r²SCAN+rVV10 run on C22H30N12O8Zn in P-1 finished: Zn 3d orbital occupancy per atom = 10, Zn 3d-band center vs. VBM (occupied states) = -4.09 eV, C 2p orbital occupancy per atom = 2.7, C 2p-band center vs. VBM (occupied states) = -5.23 eV, O 2p orbital occupancy per atom = 4.9, O 2p-band center vs. VBM (occupied states) = -3.64 eV
r2SCAN run on Cr2GeMnN in Pmm2 finished: Cr 3d orbital occupancy per atom = 4.9, centroid of the occupied Cr 3d PDOS (EF = 0) = -2.48 eV, Mn 3d orbital occupancy per atom = 5.5, centroid of the occupied Mn 3d PDOS (EF = 0) = -3.27 eV, Ge 4s orbital occupancy per atom = 1.5, centroid of the occupied Ge 4s PDOS (EF = 0) = -9.35 eV
r2SCAN run on BiRu2Sc6 in Immm finished: Sc 3d orbital occupancy per atom = 1.8, centroid of the occupied Sc 3d PDOS (EF = 0) = -1.65 eV, Ru 4d orbital occupancy per atom = 7.6, centroid of the occupied Ru 4d PDOS (EF = 0) = -2.33 eV, Bi 6s orbital occupancy per atom = 1.7, centroid of the occupied Bi 6s PDOS (EF = 0) = -11.75 eV
r2SCAN run on Ca4In3Ga in P4/mmm finished: In 5s orbital occupancy per atom = 1.6, centroid of the occupied In 5s PDOS (EF = 0) = -5.31 eV, In 5p orbital occupancy per atom = 2.7, centroid of the occupied In 5p PDOS (EF = 0) = -1.59 eV, Ga 4s orbital occupancy per atom = 1.6, centroid of the occupied Ga 4s PDOS (EF = 0) = -5.83 eV
r2SCAN run on La5Y3S8 in R-3m finished: La 5d orbital occupancy per atom = 2.2, La 4f orbital occupancy per atom = 0.2, centroid of the occupied La 4f PDOS (EF = 0) = -2.44 eV, Y 4d orbital occupancy per atom = 2.0, S 3p orbital occupancy per atom = 4.5, centroid of the occupied S 3p PDOS (EF = 0) = -4.96 eV
r2SCAN run on BiCu2S3 in Fdd2 finished: Bi 6s orbital occupancy per atom = 1.9, centroid of the occupied Bi 6s PDOS (EF = 0) = -10.65 eV, Bi 6p orbital occupancy per atom = 2.3, Cu 3d orbital occupancy per atom = 9.6, centroid of the occupied Cu 3d PDOS (EF = 0) = -2.30 eV, S 3p orbital occupancy per atom = 4.8
r2SCAN run on AlNi12Sn3 in P4/mmm finished: Sn 5p orbital occupancy per atom = 2.9, centroid of the occupied Sn 5p PDOS (EF = 0) = -4.55 eV
r2SCAN run on Ag3Al5 in Cm finished: Ag 4d orbital occupancy per atom = 9.8, centroid of the occupied Ag 4d PDOS (EF = 0) = -5.69 eV, Al 3p orbital occupancy per atom = 2.2, centroid of the occupied Al 3p PDOS (EF = 0) = -4.29 eV